Simulation summary

ErBe13 [Fm-3c]
functional: r²SCAN
Drude plasma frequency: 4.2 eV
root mean square electron velocity on the Fermi surface: 0.61 ×10⁶ m/s
D(E_F) including both spins: 0.17 per eV per atom
electron–phonon mass-enhancement parameter λ: 0.32
transport electron-phonon coupling constant: 0.32
phonon energy at 50% of the integrated transport EPC strength λ_tr: 60 meV

MgIrSn4 [I4/mcm, no. 140]
functional: r²SCAN
average Mg Bader charge: 1.58 e
average Ir Bader charge: -1.53 e
average Sn Bader charge: -0.01 e

Cu4AgAl5 [P4/mmm, no. 123], +1.2% uniaxial strain along [110]
functional: HSE
calculated E_gap: 0.00 eV

TmPtSi [Pnma]
functional: r²SCAN
shear modulus G: 70.7 GPa
Young's modulus E: 183 GPa
Poisson's ratio ν: 0.30
D_calc: 12.1 g/cm³
bulk modulus (K): 147 GPa
A^U: 0.29

BaFe2(P2O7)2 [P-1, no. 2]
functional: r2SCAN+U and HSE06
highest longitudinal-optic (LO) polar mode frequency: 1275 cm-1

KIO2F2 [Pca2_1, no. 29]
functional: r²SCAN
incompressibility: 23 GPa

Pnnm CaBr2(100) on F-43m BAs(100)
functional: r2SCAN+rVV10 with HSE06 band edges
valence-band offset (CaBr2 minus BAs): -2.92 eV
conduction-band offset (CaBr2 minus BAs): 1.21 eV

NaCm(CO3)2 [Pmc2_1, no. 26]
functional: r²SCAN
abs(m_s) on Cm (SOC): 6.37 μ_B

CaGeTe2 [P4/mmm, no. 123]
functional: GGA-PBEsol
V/N: 28.6 Å3/atom

AuScGeS3 [Cmcm]
functional: r²SCAN
calculated E_g^dir: 1.02 eV
calculated SOC-corrected band gap: 0.72 eV

NaSn2MoF8 [P-1, no. 2]
functional: r2SCAN+U
EFG V_zz (Mo): 5.72 ×10²¹ V/m²
asymmetry parameter of the electric field gradient at Mo: 0.80
Mo NQCC (absolute value): 3.05 MHz
highest Mo NQR frequency: 0.832 MHz

C6H4CrErNO6 [P2_12_12_1, no. 19]
functional: r2SCAN+rVV10
EFG V_zz (N): -8.13 ×10²¹ V/m²
asymmetry parameter of the electric field gradient at N: 0.26
N NQCC (absolute value): 4.02 MHz
highest N NQR frequency: 3.27 MHz
EFG V_zz (Cr): 3.73 ×10²¹ V/m²
asymmetry parameter of the electric field gradient at Cr: 0.57

HfTa2Fe3 [P4/mmm], on the lattice of NbTa2Fe3
functional: LDA
calculated E_gap: 0.00 eV

KAsTe2 [R3m, no. 160]
functional: GGA-PBEsol
hole conductivity effective mass (directional harmonic mean): 0.731 m₀
shear modulus (VRH average): 17.97 GPa
Young's modulus E in the Hill approximation: 45.50 GPa
elastic tensor component C11: 57.55 GPa
elastic tensor component C12: 20.19 GPa

Ni2Si(001) grown on Hf2Te(001)
functional: r2SCAN+rVV10
ideal work of separation: 2.12 J/m^2
shortest interatomic distance across the interface: 2.55 Å
contact potential difference: 1.30 eV

HfSnSe3 [Pnma, no. 62]
functional: r2SCAN+rVV10
remark: without LO-TO splitting
maximum zone-center phonon frequency (no LO-TO splitting): 222 cm-1

Na2NiSnO4 [P2/m], spins parallel
functional: GGA-PBEsol
V/N: 11.2 Å3/atom

Sb2Se2Te [R-3m, no. 166], -2% uniaxial strain along [0001]
functional: r2SCANh
calculated smallest direct gap: 0.568 eV

AlTi4Se4S4 [F-43m, no. 216]
functional: r²SCAN
V/N: 21.4 Å3/atom

amorphous Hf23.3Al13.7O54.8N8.2
functional: r2SCAN+rVV10
remark: a learned potential made the glass
material density: 7.868 g/cm³
elastic modulus: 172.241 GPa
average cation coordination number: 5.722
average distance between bonded atoms: 2.037 Å
per-atom formation energy: -3.275 eV/atom

Na2YSbTe4 [P2/m, no. 10]
functional: LDA
remark: doubtful: it includes the strain energy of another functional's geometry
ΔH_f: -0.88 eV/atom

Sc2C(10-11) surface [R-3m, no. 166], 14.1 Å film
functional: r²SCAN
average nearest-neighbor distance: 2.234 Å
slab thickness between the outermost nuclei: 12.69 Å
minimum interatomic distance: 2.153 Å

cubic GaAs, O-on-As substitution next to a Se-on-As substitution
functional: HSE
remark: the host may rearrange around O_As–Se_As(0)
total spin moment for q = 0: 0 μ_B

Zr2SiSe [P6_3/mmc, no. 194]
functional: r²SCAN
ΔH_f: -1.19 eV/atom

BaNiSnSb [Cmcm, no. 63]
functional: GGA-PBEsol
lowest zone-center optical phonon frequency (negative if imaginary): 41.91 cm-1

Y2Ag2Te3Se [Cm, no. 8], electron carriers
functional: r2SCAN + SOC
remark: The undoped crystal's own electrons and holes change the coefficient by 10 μV/K or more up to 10¹⁸ per cm³ at 900 K, and the second set's often at heavier doping and lower temperature too. Those values hang on the gap, and on giving electrons and holes the same relaxation time. r2SCAN usually makes a gap too narrow. HSE06 gives these bands a gap of 1.23 eV
S (600 K, doping 1e+18 cm⁻³): -581 μV/K
S (600 K, doping 1e+19 cm⁻³): -384 μV/K
S (600 K, doping 1e+20 cm⁻³): -194 μV/K
S (600 K, doping 1e+21 cm⁻³): -79 μV/K

Fe3AlC [R-3m]
functional: r²SCAN
D_calc: 6.18 g/cm³

omega-Hf, at 300 K
functional: r²SCAN
remark: metallic, and in good metals electrons carry most of the heat; the lattice part leaves out scattering by electrons, so may be too high
electron thermal conductivity k_e at 300 K (WF law): 20 W/(m K)
phononic part of the thermal conductivity: 9.9 W/(m K)
phonon thermal conductivity of the isotopically pure crystal: 10 W/(m K)
phonon thermal conductivity κ_ph in grains of size 100 nm: 6.9 W/(m K)
lattice thermal diffusivity: 5.4 mm²/s
constant-volume heat capacity: 1.84 MJ/(m³ K)
heat-capacity-weighted anharmonic phonon linewidth as a percentage of frequency: 1.4
lab value: Hf (P63/mmc): thermal conductivity = 23 W/(m K) (total, at twice the Debye temperature)

AuPAs [P3m1]
functional: GGA-PBEsol
ΔH_f: 0.07 eV/atom

α-EuB2O4
functional: r²SCAN
mean Bader basin volume V_Bader of Eu: 18.4 Å^3
mean Bader basin volume V_Bader of B: 1.6 Å^3
mean Bader basin volume V_Bader of O: 15.9 Å^3

Pt2AgZn [Pmmm, no. 47]
functional: SCAN
DOS within ~0.2 eV of E_F: 0.332 states/eV per atom
Fermi velocity averaged over the Fermi surface: 8.323 10⁵ m/s

Ba2In2O5 [P4/mmm, no. 123]
functional: r²SCAN
electron effective mass: 0.23 m₀